We ran DFT-r2SCAN on the (110) surface of Cu2MgSnTe4 (I-42m) (remark: may be polar) and found that its E_surf is 0.41 J m⁻².
We ran DFT-r2SCAN on KNa₂P₃O₆N₃H₃·2H₂O (No. 2) and found that its ratio of bulk to shear moduli (K/G) is 1.94, its longitudinal wave speed c_L is 4.89 km s⁻¹, its transverse speed of sound is 2.70 km s⁻¹, its average sound velocity is 3.01 km s⁻¹, its θ_D is 409 K and its minimum lattice thermal conductivity is 1.2 W m⁻¹ K⁻¹.
We ran DFT-r2SCAN on In on Hf's site next to Ta on Hf's site in monoclinic HfO2 (P21/c) and found that its acceptor ionization energy (−1/0) is 4.07 eV and its ε(−2/−1) − E_v is 4.54 eV.
When Ag₂NbO₂(PO₄) (No. 12) is calculated with DFT-r2SCAN, the 4d-projected electron count per Ag site in the occupied bands is 9.9, the centre of gravity of the occupied Ag 4d states with respect to the top of the valence band is -1.30 eV, the 4d-projected electron count per Nb site in the occupied bands is 2.6, the centre of gravity of the occupied Nb 4d states with respect to the top of the valence band is -4.35 eV, the 3p-projected electron count per P site in the occupied bands is 1.0 and the centre of gravity of the occupied P 3p states with respect to the top of the valence band is -6.17 eV.
We ran DFT-r2SCAN on EuCoOS (No. 186) and found that its centroid of the Eu-projected phonon DOS is 107 1/cm, its centroid of the Co-projected phonon DOS is 178 1/cm, its centroid of the O-projected phonon DOS is 384 1/cm and its centroid of the S-projected phonon DOS is 248 1/cm.
When Li₂UMo₂O₁₀ (No. 2) is calculated with DFT-r2SCAN, the stiffness coefficient c44 is 30.5 GPa, the stiffness coefficient c55 is 13.8 GPa, the stiffness coefficient c66 is 14.2 GPa, the stiffness coefficient c14 is -2.7 GPa, the stiffness coefficient c15 is -2.2 GPa and the stiffness coefficient c16 is 9.9 GPa.
When Sr₂N₂F (No. 15) is calculated with DFT-r2SCAN, the stiffness coefficient c46 is 0.0 GPa.
We ran DD-RSH-CAM on a Nb-on-Te substitution (Nb(Te)) in Te₂SO₇ (No. 31) and found that its ε(0/+1) − E_v is 3.69 eV, its donor ionization energy (0/+1) is 2.62 eV, its ε(−3/0) − E_v is 4.49 eV and its E_c − ε(−3/0) is 1.82 eV.
We ran DFT-HSE06 on AgF₂ (No. 24) and found that its average altermagnetic splitting ⟨ΔE⟩ from HSE06 is 0.104 eV.
When FeRu₃Al₈ (No. 71) is calculated with DFT-r2SCAN, the volume per atom is 13.4 A^3/atom.
When MgAu₂Al (No. 123) is calculated with BEEF-vdW, the lowest zone-centre optic mode frequency (negative when imaginary) is 32.00 1/cm.
When an Al-on-Y substitution (Al(Y)) in C-type Y₂O₃ (site at 0 0 0, multiplicity 8, Wyckoff letter a) is calculated with r²SCAN with HSE06 band edges (remark: further charges may be stable), the ZPL energy for electron capture by the +1 charge state is 4.58 eV, the d_FC (electron capture, initial charge state +1) is 1.35 eV, the mean energy of the phonons coupled to electron capture by a center of charge +1 is 57 meV, the Huang–Rhys factor S (lower bound, electron capture, q = +1) is 23.7, the classical barrier for nonradiative electron capture in the +1 charge state is 1.92 eV and the PL peak position for radiative electron capture by the +1 charge state is 3.22 eV.